DFT results

Formula	Space group	Method	Remark	Net magnetic moment [μB/formula unit]
Na$_{2}$ZnSnO$_{4}$	Pc	r2SCAN+rVV10	-	0.00
BaTe2	I4/mmm	DFT (PBEsol)	-	0.00
Zr3Ru3SiAs2	P-62m	r2SCAN meta-GGA	-	0.00
NaAlS$_{2}$	I4/mcm	r2SCAN meta-GGA	-	0.00
HfCr6Ge6	P6/mmm	DFT (PBE)	-	0.00
Na$_{2}$HgSnS$_{4}$	I$\bar{4}$	r2SCAN+rVV10	-	0.00
NbCrSi	P$\bar{6}$2m	DFT (PBEsol)	-	0.00
Li2CrO3	Cc	DFT (PBEsol)	another spin order may be lower	2.00
MgZn$_{2}$N$_{2}$	P$\bar{3}$m1	HSE06 hybrid DFT	-	0.00
CuAlSi2As4	P-42c	r2SCAN meta-GGA	-	0.00
Li$_{4}$SeO$_{5}$	C2/c	HSE06 hybrid DFT	-	0.00
LiI·6H$_{2}$O	R$\bar{3}$	r2SCAN+D3	-	0.00
IrPSe	Pmn2$_{1}$	r2SCAN meta-GGA	-	0.00
Cs$_{2}$SnGeS$_{4}$	P2$_{1}$/c	r2SCAN+rVV10	-	0.00
Cu$_{2}$BeGeS$_{4}$	I$\bar{4}$2m	r2SCAN meta-GGA	-	0.00
CuCl2	P-3m1	DFT-LDA	another spin order may be lower	0.96